DFT results

compound; space group; method; result
alpha-zinc diphosphide; P43212; r²SCAN; "rms displacement along one axis at 0 K (Zn) 0.045 Å; rms displacement along one axis at 0 K (P) 0.047 Å"
KLiZnO2; C2/m; r²SCAN; "rms displacement along one axis at 0 K (K) 0.060 Å; rms displacement along one axis at 0 K (Li) 0.077 Å; rms displacement along one axis at 0 K (Zn) 0.042 Å; rms displacement along one axis at 0 K (O) 0.060 Å"